| Compound | Symmetry | Method | Result |
|---|---|---|---|
| β-VO(PO4) | Pnma, No. 62 | DFT (r2SCAN) | average phonon frequency of the V atoms 370 1/cm; average phonon frequency of the P atoms 629 1/cm; average phonon frequency of the O atoms 507 1/cm |
| L12 TmAl3 | - | DFT (r2SCAN) | average phonon frequency of the Tm atoms 130 1/cm; average phonon frequency of the Al atoms 237 1/cm |
| monoclinic GaAlSe3 | Cc, No. 9 | r2SCAN+rVV10 | average phonon frequency of the Ga atoms 175 1/cm; average phonon frequency of the Al atoms 312 1/cm; average phonon frequency of the Se atoms 149 1/cm |
| Ca3Al2Si3O12 garnet | - | DFT (r2SCAN) | average phonon frequency of the Ca atoms 254 1/cm; average phonon frequency of the Al atoms 401 1/cm; average phonon frequency of the Si atoms 584 1/cm; average phonon frequency of the O atoms 518 1/cm |
| cubic MgInCr4Se8 | F-43m, No. 216 | DFT (r2SCAN) | average phonon frequency of the Mg atoms 241 1/cm; average phonon frequency of the In atoms 119 1/cm; average phonon frequency of the Cr atoms 209 1/cm; average phonon frequency of the Se atoms 148 1/cm |
| orthorhombic Zr4SiN2 | Cmcm, No. 63 | DFT (r2SCAN) | average phonon frequency of the Zr atoms 187 1/cm; average phonon frequency of the Si atoms 310 1/cm; average phonon frequency of the N atoms 447 1/cm |
| Ca2ZnO3 | Cmc21 | DFT (r2SCAN) | average phonon frequency of the Ca atoms 242 1/cm; average phonon frequency of the Zn atoms 176 1/cm; average phonon frequency of the O atoms 380 1/cm |
| cubic Ga8As7N | F-43m, No. 216 | DFT (r2SCAN) | ⟨ωph⟩ 196 1/cm; Debye temperature from the mean phonon frequency 376 K; widest gap in the phonon density of states 105 1/cm; vibrational energy at 0 K 36.4 meV per atom; constant-volume specific heat capacity at 298 K 0.333 J/(g K) |
| MgZnSi2As4 | I-4 | DFT (r2SCAN) | average phonon frequency of the Mg atoms 261 1/cm; average phonon frequency of the Zn atoms 140 1/cm; average phonon frequency of the Si atoms 337 1/cm; average phonon frequency of the As atoms 175 1/cm |
| monoclinic MnSc2Se2S2 | Cm, No. 8 | DFT (r2SCAN) | average phonon frequency of the Mn atoms 129 1/cm; average phonon frequency of the Sc atoms 208 1/cm; average phonon frequency of the Se atoms 145 1/cm; average phonon frequency of the S atoms 231 1/cm |
| hexagonal CaGa2P2 | P6_3/mmc, No. 194 | DFT (r2SCAN) | average phonon frequency of the Ca atoms 178 1/cm; average phonon frequency of the Ga atoms 165 1/cm; average phonon frequency of the P atoms 273 1/cm |
| half-Heusler NbCoSn | - | DFT (r2SCAN) | average phonon frequency of the Nb atoms 189 1/cm; average phonon frequency of the Co atoms 235 1/cm; average phonon frequency of the Sn atoms 162 1/cm |
| BaBi2O6 | P-31m | DFT (r2SCAN) | average phonon frequency of the Ba atoms 87 1/cm; average phonon frequency of the Bi atoms 151 1/cm; average phonon frequency of the O atoms 392 1/cm |
| trigonal Rb3V5O14 | P31m, No. 157 | DFT (r2SCAN) | average phonon frequency of the Rb atoms 76 1/cm; average phonon frequency of the V atoms 383 1/cm; average phonon frequency of the O atoms 424 1/cm |
| scheelite-type SmAsO4 | - | DFT (r2SCAN) | average phonon frequency of the Sm atoms 142 1/cm; average phonon frequency of the As atoms 334 1/cm; average phonon frequency of the O atoms 470 1/cm |
| YCrOTe2 | C2/m | DFT (r2SCAN) | average phonon frequency of the Y atoms 143 1/cm; average phonon frequency of the Cr atoms 199 1/cm; average phonon frequency of the O atoms 386 1/cm; average phonon frequency of the Te atoms 105 1/cm |